We ran hybrid DFT (HSE06) on AlAgSiS4 (I-4) (+1% biaxial strain in (001), no Poisson relaxation) and found that its theoretical band-gap energy is 3.96 eV. We ran DFT (r2SCAN) on Zr2Ru5SnSi2 (P4/mbm) and found that its theoretical band-gap energy is 0.00 eV.